Formula & Space group & Theory & Result \\
\hline
Cs2Th3Te6 & C2/m & r²SCAN+rVV10 & unit cell volume (Z = 2) 947.3 Å³; volume per atom 43.06 Å³ \\
Y4CS3 & Cmmm & r2SCAN & unit cell volume (Z = 2) 322.4 Å³ \\
TaNbMo2 & Fm-3m & r2SCAN & unit cell volume 266.4 Å³; number of formula units Z 4; volume per atom 16.65 Å³ \\
Tl2HfO3 & Cmc2_1 & r2SCAN & unit cell volume (24 atoms) 455.5 Å³ \\
ordered BSe0.5S0.5 & P3m1 & r2SCAN & unit cell volume 64.16 Å³; number of atoms in the cell 4; volume per atom 16.04 Å³ \\
Pb2TiBiSe6 & R-3 & SevenNet-l3i5 (machine-learned potential) & unit cell volume (hexagonal axes) 859.2 Å³; number of atoms in the cell 30 \\
HfSi5C6 & Pm & MACE-MPA-0 (machine-learned potential) & unit cell volume (12 atoms) 137.4 Å³; volume per atom 11.45 Å³ \\
Sr2ZnO3 & Immm & r2SCAN & unit cell volume (Z = 2) 179.2 Å³ \\
WMo3VC5 & Amm2 & PBEsol & unit cell volume 199.4 Å³; number of formula units Z 2 \\
SnGe3Si6 & Imm2 & HSE06 & unit cell volume 442.6 Å³; number of formula units Z 2 \\
MgCdZn4O6 & Cm & PBE & unit cell volume (24 atoms) 311.7 Å³ \\
GdYI6 & C2 & r²SCAN+rVV10 & unit cell volume 687.8 Å³; number of atoms in the cell 16 \\
CsScO2 & P6_3/mmc & PBEsol & unit cell volume 125.4 Å³; number of formula units Z 2; volume per atom 15.67 Å³ \\
GaAlN2 & P2/m & PET-OMat-S (machine-learned potential) & unit cell volume 96.82 Å³; number of formula units Z 2; volume per atom 12.10 Å³ \\
CoCuSbAs & P3m1 & PBE & unit cell volume (Z = 1) 68.52 Å³ \\
Zn2Al2InMnS8 & C2/m & r2SCAN & unit cell volume 530.2 Å³; number of atoms in the cell 28 \\
La3FeAl2O9 & P4/mmm & PET-OMat-S (machine-learned potential) & unit cell volume (15 atoms) 168.4 Å³ \\
ordered CrSn0.5Si1.5 & C2 & PET-OMat-S (machine-learned potential) & unit cell volume (12 atoms) 164.8 Å³; volume per atom 13.74 Å³ \\
CeFe4As12 & Im-3 & r2SCAN & unit cell volume (Z = 2) 565.4 Å³; volume per atom 16.63 Å³ \\
Mg2Sc2Ir4B & I4/mmm & SevenNet-0 (machine-learned potential) & unit cell volume (18 atoms) 272.3 Å³ \\
K2PbCl4F2 & C2/m & r²SCAN+rVV10 & unit cell volume (18 atoms) 436.1 Å³; volume per atom 24.23 Å³ \\
ZrSe & P4/nmm & LDA & unit cell volume (4 atoms) 76.65 Å³ \\
Na2TlBiI4Br2 & P1 & r2SCAN & unit cell volume (Z = 1) 396.1 Å³ \\
TiCu3 & Pm-3m & PBEsol & unit cell volume 51.35 Å³; number of formula units Z 1 \\